Calculated properties

With r²SCAN, we obtain for dizirconium silicide in #140 a product λ⟨ω²⟩ of EPC constant and mean square phonon frequency in r2SCAN, with any SOC correction of 133 meV² and a logarithmic average phonon frequency ω$_{log}$ in r2SCAN, including any spin-orbit correction of 21.5 meV. Calculations on Ni3Sn-type lanthanum trialuminide with r²SCAN yield a product λ⟨ω²⟩ of EPC constant and mean square phonon frequency in r2SCAN, with any SOC correction of 192 meV², a logarithmic average phonon frequency ω$_{log}$ in r2SCAN, including any spin-orbit correction of 21.5 meV and a thermodynamic critical magnetic field at 0 K of 0 mT.